DFT results

RhRb3F6 (C2/m) | DFT-r2SCAN | electron effective mass in a direction tilted 22 degrees from the perpendicular to the ab plane: 5.3 m0 | electron effective mass me* along the b direction: 6.1 m0 | effective electron mass m*e (∥ [10−1]): 6.4 m0
RbLiPbS2 (C2/m) | r2SCAN+rVV10 | electron effective mass me* along the b direction: 0.22 m0 | electron effective mass me* at 19° to [101]: 0.52 m0 | electron effective mass me* at 9° to [10−1]: 0.74 m0
ZnMgAgF6 (C2/c) | DFT-r2SCAN | electron effective mass in a direction tilted 20 degrees from the perpendicular to the ab plane: 15 m0 | electron effective mass me* along the b direction: 19 m0
MnNiDy2O6 double perovskite | r2SCAN+U | electron effective mass me* along the b direction: 1.9 m0 | electron effective mass perpendicular to the ab plane: 2.1 m0 | me* along a: 4.3 m0